{"formula": "elpasolite AlH6K2Na", "xc": "r²SCAN shifted to the HSE06 gap", "long-wavelength refractive index": 1.73, "high-frequency dielectric constant ε_∞": 2.98, "refractive index at 589 nm": 1.76, "V_d": 27, "lowest photon energy with direct absorption coefficient α_dir ≥ 1 μm⁻¹ [eV]": 5.20, "calculated onset energy in excess of the band gap E_g [eV]": 1.71}
{"formula": "monoclinic Li3O4Rh", "sg": "#12", "xc": "r²SCAN shifted to the HSE06 gap", "long-wavelength refractive index": 2.58, "high-frequency dielectric constant ε_∞": 6.66, "refractive index at 589 nm": 3.23, "Δn (long-wavelength limit)": 0.720, "Δn(589 nm)": 1.322, "lowest photon energy with direct absorption coefficient α_dir ≥ 1 μm⁻¹ [eV]": 2.13}
{"formula": "orthorhombic Br3ClPdTl2", "sg": "#38", "xc": "r²SCAN+rVV10 shifted to the HSE06 gap", "long-wavelength refractive index": 2.11, "high-frequency dielectric constant ε_∞": 4.46, "refractive index at 589 nm": 2.22, "Δn (long-wavelength limit)": 0.187, "Δn(589 nm)": 0.241, "lowest photon energy with direct absorption coefficient α_dir ≥ 1 μm⁻¹ [eV]": 3.18}
{"formula": "monoclinic CaO6SbW", "sg": "#15", "xc": "r²SCAN+U shifted to the HSE06 gap", "long-wavelength refractive index": 2.09, "high-frequency dielectric constant ε_∞": 4.38, "refractive index at 589 nm": 2.37, "Δn (long-wavelength limit)": 0.255, "Δn(589 nm)": 0.841, "lowest photon energy with direct absorption coefficient α_dir ≥ 1 μm⁻¹ [eV]": 1.65}
{"formula": "orthorhombic MgRb2Sn", "sg": "#63", "xc": "r²SCAN shifted to the HSE06 gap", "long-wavelength refractive index": 3.26, "high-frequency dielectric constant ε_∞": 10.6, "refractive index at 589 nm": 3.26, "Δn (long-wavelength limit)": 0.615, "Δn(589 nm)": 1.685, "lowest photon energy with direct absorption coefficient α_dir ≥ 1 μm⁻¹ [eV]": 0.85}
{"formula": "monoclinic Ag2CdSSe3Si", "sg": "#8", "xc": "r²SCAN+rVV10 shifted to the HSE06 gap", "long-wavelength refractive index": 2.55, "high-frequency dielectric constant ε_∞": 6.52, "refractive index at 589 nm": 2.79, "Δn (long-wavelength limit)": 0.076, "Δn(589 nm)": 0.196, "lowest photon energy with direct absorption coefficient α_dir ≥ 1 μm⁻¹ [eV]": 1.72}
{"formula": "triclinic AgCeCl8K2", "sg": "#2", "xc": "r²SCAN+rVV10 shifted to the HSE06 gap", "long-wavelength refractive index": 1.88, "high-frequency dielectric constant ε_∞": 3.52, "refractive index at 589 nm": 2.02, "Δn (long-wavelength limit)": 0.198, "Δn(589 nm)": 0.631, "lowest photon energy with direct absorption coefficient α_dir ≥ 1 μm⁻¹ [eV]": 1.66}
{"formula": "orthorhombic AgAsF7", "sg": "#62", "xc": "r²SCAN shifted to the HSE06 gap", "long-wavelength refractive index": 1.64, "high-frequency dielectric constant ε_∞": 2.69, "refractive index at 589 nm": 1.78, "Δn (long-wavelength limit)": 0.485, "Δn(589 nm)": 0.760, "lowest photon energy with direct absorption coefficient α_dir ≥ 1 μm⁻¹ [eV]": 3.00}
{"formula": "rhombohedral HfIn2MnO6", "sg": "#146", "xc": "r²SCAN+U shifted to the HSE06 gap", "long-wavelength refractive index": 2.01, "high-frequency dielectric constant ε_∞": 4.06, "refractive index at 589 nm": 2.07, "Δn (long-wavelength limit)": 0.056, "Δn(589 nm)": 0.066, "lowest photon energy with direct absorption coefficient α_dir ≥ 1 μm⁻¹ [eV]": 3.03}
{"formula": "orthorhombic LiNaRb2S2", "sg": "#72", "xc": "r²SCAN+rVV10 shifted to the HSE06 gap", "long-wavelength refractive index": 1.88, "high-frequency dielectric constant ε_∞": 3.54, "refractive index at 589 nm": 1.95, "Δn (long-wavelength limit)": 0.016, "Δn(589 nm)": 0.019, "V_d": 19}
{"formula": "cubic Br15CoZr6", "sg": "#229", "xc": "r²SCAN+rVV10 shifted to the HSE06 gap", "long-wavelength refractive index": 2.48, "high-frequency dielectric constant ε_∞": 6.17, "refractive index at 589 nm": 2.79, "lowest photon energy with direct absorption coefficient α_dir ≥ 1 μm⁻¹ [eV]": 1.69, "calculated onset energy in excess of the band gap E_g [eV]": 0.00, "lowest photon energy with direct absorption coefficient α_dir ≥ 10 μm⁻¹ [eV]": 1.98}
{"formula": "tetragonal GeSe5Sr4", "sg": "#79", "xc": "r²SCAN+rVV10 shifted to the HSE06 gap", "long-wavelength refractive index": 2.42, "high-frequency dielectric constant ε_∞": 5.84, "refractive index at 589 nm": 2.60, "Δn (long-wavelength limit)": 0.068, "Δn(589 nm)": 0.085, "V_d": 9.9}
{"formula": "tetragonal Ca2SeTe", "sg": "#123", "xc": "r²SCAN+rVV10 shifted to the HSE06 gap", "long-wavelength refractive index": 2.35, "high-frequency dielectric constant ε_∞": 5.51, "refractive index at 589 nm": 2.49, "Δn (long-wavelength limit)": 0.008, "Δn(589 nm)": 0.016, "lowest photon energy with direct absorption coefficient α_dir ≥ 1 μm⁻¹ [eV]": 3.33}
{"formula": "orthorhombic BiMoO4", "sg": "#30", "xc": "r²SCAN+U shifted to the HSE06 gap", "long-wavelength refractive index": 2.63, "high-frequency dielectric constant ε_∞": 6.94, "refractive index at 589 nm": 2.73, "Δn (long-wavelength limit)": 0.242, "Δn(589 nm)": 0.460, "lowest photon energy with direct absorption coefficient α_dir ≥ 1 μm⁻¹ [eV]": 1.49}
{"formula": "monoclinic F4N2V", "sg": "#10", "xc": "r²SCAN+U+rVV10 shifted to the HSE06 gap", "long-wavelength refractive index": 1.54, "high-frequency dielectric constant ε_∞": 2.38, "refractive index at 589 nm": 1.56, "Δn (long-wavelength limit)": 0.279, "Δn(589 nm)": 0.298, "V_d": 41}
{"formula": "Cs2PtBr3Cl", "sg": "Amm2", "xc": "r²SCAN+rVV10 shifted to the HSE06 gap", "long-wavelength refractive index": 1.76, "high-frequency dielectric constant ε_∞": 3.10, "refractive index at 589 nm": 1.80, "Δn (long-wavelength limit)": 0.173, "Δn(589 nm)": 0.199, "V_d": 27}